V2Rh3Si [No. 65]
functional: r²SCAN
bulk resistivity times mean free path along the axis where the product is largest: 64.9 ×10⁻¹⁶ Ω m²
current spin polarization: -16 %

MgHfTa [No. 67]
functional: r²SCAN
bulk resistivity times mean free path along the axis where the product is largest: 36.0 ×10⁻¹⁶ Ω m²